Computed values

| Compound | Space group | Theory | Unit cell volume [Å³] | Number of atoms in the cell |
|---|---|---|---|---|
| Cu2O | Pn-3m | optB88-vdW+U | 78.09 | 6 |